Calculated properties

| crystal | symmetry | method | result |
|---|---|---|---|
| SrGa2IBr5 | P2_12_12_1, orthorhombic | r²SCAN+rVV10 | unit cell volume 1170 Å³; number of formula units Z 4 |
| L12 ScAl3 | Pm-3m, cubic | DFT-PBEsol | volume of the conventional unit cell (4 atoms) 67.48 Å³ |
| Pb8Se7Te | C2/m | DFT-PBEsol | unit cell volume 924.4 Å³; number of formula units Z 2 |
| InGaO3 | C2/m, monoclinic | DFT-PBEsol | unit cell volume (20 atoms) 231.0 Å³ |
| RuIrTeO6 | P2_1, monoclinic | r²SCAN+rVV10 | unit cell volume 840.2 Å³; number of formula units Z 8 |
| HfMo3Ti2N6 | P3m1, trigonal | DFT-PBEsol | cell volume V 119.9 Å³; number of formula units Z 1; volume per atom 9.988 Å³ |
| NiSi2P3 | Cc, monoclinic | AM05 | unit cell volume 411.1 Å³; number of formula units Z 4 |
| In | Pm-3m, cubic | DFT (r2SCAN) | unit cell volume 27.74 Å³; number of atoms in the cell 1 |